DFT results

CsRb$_2$AsF$_6$ (space group R3, no. 146) by CAM-B3LYP -> computed lowest direct bandgap 9.338 eV, Voigt–Reuss–Hill shear modulus 5.74 GPa, E$_{VRH}$ 15.75 GPa, single-crystal elastic constant C11 32.07 GPa, single-crystal elastic constant C12 24.64 GPa, single-crystal elastic constant C13 13.83 GPa
SiTe$_2$ (space group P2$_1$/c, no. 14), at 300 K by r2SCAN+rVV10 -> median phonon MFP for thermal transport 18 nm, median speed of heat-carrying phonons 1.2 km/s, median τ of heat-carrying phonons 14 ps
Ca2Zn4Ga3Sn (space group P-4m2) by r2SCAN -> Zn 3d electron count per atom (filled states) 10, barycentre of the filled part of the Zn 3d band referenced to the Fermi energy -7.57 eV, Ga 4s electron count per atom (filled states) 1.5, barycentre of the filled part of the Ga 4s band referenced to the Fermi energy -6.38 eV, Ga 4p electron count per atom (filled states) 3.2, barycentre of the filled part of the Ga 4p band referenced to the Fermi energy -2.58 eV
D03-ordered Fe$_3$Al(111) grown on tetragonal Co$_2$B(110) by r2SCAN+rVV10 -> work of separation W$_{sep}$ 6.20 J/m2, closest atomic contact across the interface 2.31 Å, contact potential difference Φ(film) − Φ(substrate) -0.980 eV
SmCuCd (space group P$\bar{6}$2m, no. 189) by r2SCAN -> ε″ (interband, 3 eV) 8.5, ε″ (interband, 5 eV) 7.1
anatase (TiO$_2$), Ag at an interstitial site (Ag$_{i}$) by HSE06 (remark: further charges may be stable) -> (+2/+3) CTL above the VBM 1.69 eV, (+2/+3) CTL below the CBM 1.98 eV, (+1/+2) CTL above the VBM 1.96 eV, (+1/+2) CTL below the CBM 1.71 eV
Ca2AlRuO6 (space group P4/mmm) by r2SCAN -> volume 11 Å^3/atom
K$_3$Li$_2$VF$_8$ (space group P$\bar{3}$m1, no. 164) by r2SCAN+U -> hull distance 71 meV per atom, crystallographic density D$_x$ 2.75 g cm⁻³
AgAlTe$_2$ (space group I$\bar{4}$2d, no. 122), vacant Ag site (Va$_{Ag}$) by HSE06 -> (-1/0) CTL above the VBM 0.07 eV, (-1/0) CTL below the CBM 2.05 eV
Ti4Ga5Al (space group P4/m) by r2SCAN -> shear modulus μ 81.6 GPa, elastic modulus 199 GPa, lateral contraction ratio ν 0.22, crystallographic density D$_x$ 6.10 g cm⁻³, bulk modulus 120 GPa, universal elastic anisotropy (A$_U$) 0.29
BaCu$_2$SnS$_3$Se (space group P1, no. 1) by PBEsol -> CBM effective mass 0.22 m_0
zinc-blende CdSe (space group F$\bar{4}$3m, no. 216), Y replacing Cd (Y$_{Cd}$) by DD-RSH-CAM (remark: further charges may be stable) -> (0/+1) CTL above the VBM 2.00 eV, (0/+1) CTL below the CBM 0.01 eV
NiPd$_2$As$_2$ (space group Ibam, no. 72) by r2SCAN -> Ni–As nearest-neighbor distance 2.35 Å, Pd–As nearest-neighbor distance 2.51 Å
Tl2O (space group R-3m) by r2SCAN -> volume 24 Å^3/atom
2D heterostructure PtSe$_2$/ZrNBr by r2SCAN+rVV10 -> interlayer binding energy 13.4 meV/Å², interlayer distance 3.51 Å, interfacial dipole 0.105 eV
Ca$_3$Ag$_2$Al (space group P4/mmm, no. 123) by PBEsol -> volume 24 Å^3/atom
white tin (Sn) by mTASK -> electronic density of states near the Fermi level (within about 0.2 eV) 0.399 states/eV per atom, Fermi velocity averaged over the Fermi surface 14.66 10⁵ m/s
SrPd (space group P63/mmc) by r2SCAN -> bulk resistivity times mean free path along the axis where the product is largest 44.7 ×10⁻¹⁶ Ω m²
SrV6O11 (space group P21/m) by r2SCAN+U -> C11 340 GPa, C12 118 GPa, C13 157 GPa, C22 309 GPa, C23 123 GPa, C33 312 GPa
CuVO$_3$F (space group P$\bar{1}$, no. 2) by r2SCAN -> bulk modulus B$_0$ 115 GPa
RbCoScCl$_6$ (space group C2, no. 5) by r2SCAN+U+rVV10 -> paramagnetic Curie temperature θ$_p$ -1.1 K
Ti2VIr2CuAl2 (space group P-4m2) by r2SCAN -> ε″ (interband, 3 eV) 21, ε″ (interband, 5 eV) 13
Sm$_2$Rh$_3$Ge (space group R$\bar{3}$m, no. 166) by r2SCAN -> bulk resistivity times mean free path along the axis where the product is largest 17.9 ×10⁻¹⁶ Ω m²
MgPd$_6$Sb (space group P4/mmm, no. 123) by r2SCAN -> intensity reflection coefficient at 450 nm 58 %, intensity reflection coefficient at 550 nm 62 %, intensity reflection coefficient at 633 nm 64 %, intensity reflection coefficient at 650 nm 64 %